DFT results

rhombohedral germanium monotelluride, substitutional niobium on the germanium site / r²SCAN+rVV10 with HSE06 band edges / (2+/+) defect level above the top of the valence band 0.02 eV / (2+/+) defect level below the bottom of the conduction band 0.71 eV / (+/0) defect level above the top of the valence band 0.19 eV / (+/0) defect level below the bottom of the conduction band 0.54 eV
Hf4Cu2S (C2/m) / DFT-r2SCAN / unscreened Drude ħω_p 3.30 eV / lowest unscreened intraband plasma energy over electric-field directions 2.59 eV / first (lowest) plasmon energy 17.89 eV / Q_LSP (−ε′/ε″) at 633 nm 0.05 / solar absorptance αs (opaque) 45 % / fraction of daylight transmitted by a 10-nm-thick film 31 %
tantalum pentafluoride (TaF5) (C2/m, No. 12) / r²SCAN+rVV10 shifted to the HSE06 gap / long-wavelength limit of the optical refractive index n∞ 1.57 / ion-clamped dielectric constant 2.47 / RI at 589 nm 1.58 / birefringence in the long-wavelength limit 0.058 / 589 nm birefringence 0.061 / Abbe's number 66
MgAg2GeSe4 (I-4, No. 82) / DFT-r2SCAN / lattice thermal conductivity along the a axis at 300 K from the Boltzmann transport equation with r2SCAN 0.54 W/(m K) / b-axis lattice thermal conductivity at 300 K from the Boltzmann transport equation with r2SCAN 0.54 W/(m K) / lattice contribution to the c-axis thermal conductivity at 300 K from Boltzmann transport theory at the r2SCAN level 0.46 W/(m K) / phonon mean free path at which the normalized cumulative κL reaches 0.5 (BTE with r2SCAN, T = 300 K) 6.5 nm / isotope-pure κph at T = 300 K, averaged over directions (BTE, r2SCAN) 0.52 W/(m K) / fractional four-phonon contribution to the inverse lifetime of heat-carrying phonons at 300 K from Boltzmann transport theory at the r2SCAN level 32.2 %
Au2Ag (Immm, No. 71) / DFT-r2SCAN / product of resistivity and electron mean free path along the least favourable axis 10.6 ×10⁻¹⁶ Ω m²
Ca2NbN3 (Cmc21), at 600 K / DFT-r2SCAN / κph ∥ a 6.2 W/(m K) / lattice thermal conductivity along [010] 7.2 W/(m K) / κL along c 10 W/(m K)
R-3m RbTbSe2(10-14) on F-43m SiC(110) / r²SCAN+rVV10 with HSE06 band edges (remark: 4f levels left out) / valence-band offset (RbTbSe2 minus SiC) -0.178 eV / conduction-band offset (RbTbSe2 minus SiC) 0.137 eV
Sc2Gd2Ge2O (I4/mmm, No. 139) / DFT-r2SCAN / calculated band gap 0.0 eV
CuAl2-type dimolybdenum boride, -0.5% uniaxial strain parallel to [001] / vdW-DF3-opt1 / DOS within ~0.2 eV of EF 0.719 states/eV per atom
Ga2InAu2 (P63/mmc, No. 194) / DFT-r2SCAN / magnitude of the Ga quadrupole coupling constant 11.0 MHz / frequency of the uppermost Ga NQR line 5.48 MHz
InCdLiS3 (C2/m, No. 12) / HSE06+D3 / V/N 22 Å³/atom
gamma-tellurium dioxide (P212121, No. 19) / DFT-r2SCAN / volumetric mass density 5.58 g/cm³ / ΔE vs. competing phases -64 meV/atom / E_coh 3.71 eV per atom [lab value: TeO2 (P41212): cohesive energy = 3.57 eV per atom (heats of formation); TeO2 (paratellurite, P41212): density = 5.9 g/cm³ (single crystal, 293 K)]